Computed values

formula & space group & method & separation of the closest pair of atoms [Å] \\
\hline
RuNi4Al5 & C2/m & r²SCAN & 2.455 \\
Nb2W3Mo6 & C2/m, no. 12 & r²SCAN & 2.702 \\